DFT-PBEsol predicts that In₄Al₃P₆As (space group No. 160) has a lowest Γ-point phonon frequency excluding acoustic modes (imaginary reported as negative) of 33.50 1/cm.
DFT (LDA) predicts that tin monoselenide (space group No. 186) (fixed GeSe cell) has a lowest Γ-point phonon frequency excluding acoustic modes (imaginary reported as negative) of 38.53 1/cm.
r2SCAN+rVV10 predicts that Ge₂SiAs₃ (space group No. 12) (temperature: 300 K) has a κL,a of 5.7 W/(m·K), a κL,b of 35 W/(m·K) and a lattice part of the thermal conductivity along c of 7.6 W/(m·K).
r2SCAN+U predicts that Cs₂NaTi₃F₁₂ (space group No. 166) has a formation energy of -3.54 eV atom⁻¹.